{"compound": "Sc2Ge2O5", "space_group": "P-3m1, No. 164", "method": "r2SCAN+rVV10", "cell volume V [Å³]": 115.6, "number of atoms in the cell": 9}